SevenNet-l3i5 (machine-learned potential) run on F3KLi2 (space group No. 139) finished: conventional cell volume (Z = 2) = 147.8 Å³, volume per atom = 12.31 Å³
r²SCAN run on FeNa6S4 (space group No. 186) finished: conventional cell volume (22 atoms) = 471.7 Å³, volume per atom = 21.44 Å³
PET-OMat-S+D3(BJ) (machine-learned potential) run on tin(IV) oxide (space group No. 154) finished: conventional cell volume = 146.5 Å³, number of atoms in the cell = 9
GGA-PBE run on CSiSnTa (space group No. 25) finished: conventional cell volume = 68.28 Å³, number of formula units Z = 1
r²SCAN run on silver aluminium diselenide (space group No. 115) finished: conventional cell volume = 98.16 Å³, number of atoms in the cell = 4
RPBE run on Cu2GaInO4 (space group No. 10) finished: conventional cell volume = 105.7 Å³, number of atoms in the cell = 8
AM05 run on AgNa3O2 (space group No. 166) finished: conventional cell volume (hexagonal axes) = 356.7 Å³, number of atoms in the cell = 18
BEEF-vdW run on Ta2Nb5 (space group R-3m) finished: conventional cell volume (hexagonal axes, Z = 3) = 383.5 Å³, volume per atom = 18.26 Å³
HISS run on ClF3Li2Pd (space group No. 38) finished: conventional cell volume (Z = 2) = 198.9 Å³, volume per atom = 14.21 Å³
r²SCAN run on K2MnCl6 (space group Fm-3m) finished: conventional cell volume (Z = 4) = 911.9 Å³
r²SCAN run on MnRuSn (space group No. 216) finished: conventional cell volume = 227.5 Å³, number of atoms in the cell = 12
PET-OMat-S (machine-learned potential) run on HfPdTe4 (space group No. 164) finished: conventional cell volume (6 atoms) = 173.9 Å³